Q: What does r2SCAN give for Sc6NS5 (C2/m, No. 12)?
A: The imaginary part of the interband dielectric function at 3 eV is 1.6 and the imaginary part of the interband dielectric function at 5 eV is 6.4.

Q: What does r2SCAN give for CaAuSi (Pnma, No. 62)?
A: The imaginary part of the interband dielectric function at 0.5 eV is 15, the imaginary part of the interband dielectric function at 0.75 eV is 23, the imaginary part of the interband dielectric function at 1 eV is 24, the imaginary part of the interband dielectric function at 1.25 eV is 17, the imaginary part of the interband dielectric function at 1.5 eV is 10 and the imaginary part of the interband dielectric function at 2 eV is 12.